## chalcopyrite MgGeAs2, Al-for-Ge substitution (Al_{Ge}), in the growth that favours it most
r2SCAN with HSE06 band edges results
formation energy with Fermi level at valence band top (charge +1): 1.47 eV
formation energy with Fermi level at valence band top (charge 0): 1.01 eV
formation energy with Fermi level at valence band top (charge -1): 1.04 eV

## calcite-type ScBO3, Si-for-B substitution (Si_{B}), in the growth that favours it most
r2SCAN with HSE06 band edges results
formation energy with Fermi level at valence band top (charge +1): -1.87 eV
formation energy with Fermi level at valence band top (charge 0): 2.97 eV
formation energy with Fermi level at valence band top (charge -1): 7.86 eV

## BaAgScSe3 in P21/m, Zr-for-Sc substitution (Zr_{Sc}), in the growth that favours it most
r2SCAN+rVV10 with HSE06 band edges results
formation energy with Fermi level at valence band top (charge +1): -0.28 eV
formation energy with Fermi level at valence band top (charge 0): 0.93 eV
formation energy with Fermi level at valence band top (charge -1): 3.02 eV

## La3AgSiS7 in P63, Co-for-La substitution (Co_{La}), in the growth that favours it most
r2SCAN with HSE06 band edges results
remark: further charges may be stable
formation energy with Fermi level at valence band top (charge +2): 1.85 eV
formation energy with Fermi level at valence band top (charge +1): 2.22 eV
formation energy with Fermi level at valence band top (charge 0): 2.86 eV
formation energy with Fermi level at valence band top (charge -1): 3.31 eV
formation energy with Fermi level at valence band top (charge -2): 5.33 eV
formation energy with Fermi level at valence band top (charge -3): 8.79 eV

## orthorhombic Bi2Se3 in Pnma, interstitial Se, in the growth that favours it most
r2SCAN+rVV10 with HSE06 band edges results
remark: further charges may be stable
formation energy with Fermi level at valence band top (charge +4): -0.63 eV
formation energy with Fermi level at valence band top (charge +3): -0.32 eV
formation energy with Fermi level at valence band top (charge +2): -0.21 eV
formation energy with Fermi level at valence band top (charge +1): 0.89 eV
formation energy with Fermi level at valence band top (charge 0): 1.10 eV
formation energy with Fermi level at valence band top (charge -1): 2.78 eV

## BaZnP2O7 in P-1, Li-for-Zn substitution (Li_{Zn}), in the growth that favours it most
r2SCAN with HSE06 band edges results
remark: further charges may be stable
formation energy with Fermi level at valence band top (charge 0): 0.98 eV
formation energy with Fermi level at valence band top (charge -1): 2.68 eV

## Y2Te3 in R-3m, La-for-Y substitution (La_{Y}), in the growth that favours it most
r2SCAN+rVV10 with HSE06 band edges results
formation energy with Fermi level at valence band top (charge 0): 0.97 eV

## BaSc2Si3O10 in P21/m, P-for-Si substitution (P_{Si}), site 4f at 0.3 0.55 0.71, in the growth that favours it most
r2SCAN with HSE06 band edges results
remark: further charges may be stable
formation energy with Fermi level at valence band top (charge +1): -3.37 eV

## β-SiC, Li-for-Si substitution (Li_{Si}), in the growth that favours it most
r2SCAN with HSE06 band edges results
remark: further charges may be stable
formation energy with Fermi level at valence band top (charge 0): 5.04 eV
formation energy with Fermi level at valence band top (charge -1): 6.46 eV
formation energy with Fermi level at valence band top (charge -2): 8.35 eV
formation energy with Fermi level at valence band top (charge -3): 10.72 eV

## monoclinic Ga2O3, Cr-for-Ga substitution (Cr_{Ga}), site 4i at 0.34 0 0.19, in the growth that favours it most
r2SCAN with HSE06 band edges results
formation energy with Fermi level at valence band top (charge +3): -2.17 eV
formation energy with Fermi level at valence band top (charge +2): -2.29 eV
formation energy with Fermi level at valence band top (charge +1): -1.70 eV
formation energy with Fermi level at valence band top (charge 0): -0.03 eV

## double perovskite Ca3WO6, N-for-O substitution (N_{O}), site 4e at 0.26 0.73 0.43, in the growth that favours it most
r2SCAN with HSE06 band edges results
formation energy with Fermi level at valence band top (charge +3): -3.29 eV
formation energy with Fermi level at valence band top (charge +2): -1.50 eV
formation energy with Fermi level at valence band top (charge 0): 2.44 eV
formation energy with Fermi level at valence band top (charge -1): 4.34 eV

## Sr2MgTeO6 in C2/m, Sr antisite on the Mg site (Sr_{Mg}), in the growth that favours it most
r2SCAN with HSE06 band edges results
formation energy with Fermi level at valence band top (charge 0): 2.14 eV
formation energy with Fermi level at valence band top (charge -2): 11.53 eV

## V2O3(SeO3)2 in P21/c, Ti-for-vanadium substitution (Ti_{V}), site 4e at 0.39 0.13 0.63, in the growth that favours it most
r2SCAN+rVV10 with HSE06 band edges results
formation energy with Fermi level at valence band top (charge +2): 0.41 eV
formation energy with Fermi level at valence band top (charge 0): 2.33 eV
formation energy with Fermi level at valence band top (charge -1): 3.32 eV

## Cd2P6O17 in P21/c, Li interstitial (Li_{i}), in the growth that favours it most
r2SCAN with HSE06 band edges results
remark: further charges may be stable; By its imaginary polar vibration the perfect crystal would distort at 0 K, and these numbers are for the undistorted form
formation energy with Fermi level at valence band top (charge +1): -2.69 eV

## Ag2AlBS4 in I-4, Be on B's site, in the growth that favours it most
r2SCAN with HSE06 band edges results
formation energy with Fermi level at valence band top (charge 0): 1.12 eV
formation energy with Fermi level at valence band top (charge -1): 1.30 eV

## alpha-Ge, substitutional Mo atom (Mo_{Ge}), in the growth that favours it most
r2SCAN with HSE06 band edges results
remark: further charges may be stable
formation energy with Fermi level at valence band top (charge 0): 3.00 eV
formation energy with Fermi level at valence band top (charge -1): 3.66 eV
formation energy with Fermi level at valence band top (charge -2): 4.52 eV
formation energy with Fermi level at valence band top (charge -3): 5.97 eV

## Tm3B5O12 in Pmna, interstitial Tm, in the growth that favours it most
r2SCAN with HSE06 band edges results
formation energy with Fermi level at valence band top (charge -3): 31.59 eV

## Ba2LaNbO6 in C2/m, Mg on La's site, in the growth that favours it most
r2SCAN with HSE06 band edges results
formation energy with Fermi level at valence band top (charge 0): 1.90 eV
formation energy with Fermi level at valence band top (charge -1): 2.94 eV

## Cu4Zr7S16 in R3m, interstitial H, in the growth that favours it most
r2SCAN with HSE06 band edges results
formation energy with Fermi level at valence band top (charge +1): -0.07 eV
formation energy with Fermi level at valence band top (charge 0): 1.01 eV
formation energy with Fermi level at valence band top (charge -1): 2.69 eV

## beta-CdP2, H interstitial (H_{i}), in the growth that favours it most
r2SCAN with HSE06 band edges results
formation energy with Fermi level at valence band top (charge +1): 0.41 eV
formation energy with Fermi level at valence band top (charge 0): 2.43 eV
formation energy with Fermi level at valence band top (charge -1): 3.30 eV

## SrCuSb in P63/mmc, vacancy on the Sr sublattice (V_{Sr}), in the growth that favours it most
r2SCAN+rVV10 with HSE06 band edges results
formation energy with Fermi level at valence band top (charge 0): 0.90 eV
formation energy with Fermi level at valence band top (charge -1): 0.91 eV
formation energy with Fermi level at valence band top (charge -2): 0.94 eV

## Cu2InAlS4 in I-42m, Mg-for-In substitution (Mg_{In}), in the growth that favours it most
r2SCAN with HSE06 band edges results
formation energy with Fermi level at valence band top (charge 0): 0.81 eV
formation energy with Fermi level at valence band top (charge -1): 0.95 eV

## RbSmO2 in R-3m, H interstitial (H_{i}), in the growth that favours it most
r2SCAN with HSE06 band edges results
formation energy with Fermi level at valence band top (charge +1): -1.57 eV
formation energy with Fermi level at valence band top (charge -1): 5.49 eV

## Mg2InPN4 in Pmn21, Mg on In's site, in equilibrium with the phases into which the crystal would decompose
r2SCAN with HSE06 band edges results
remark: further charges may be stable
formation energy with Fermi level at valence band top (charge +1): 1.90 eV
formation energy with Fermi level at valence band top (charge 0): 1.25 eV
formation energy with Fermi level at valence band top (charge -1): 1.97 eV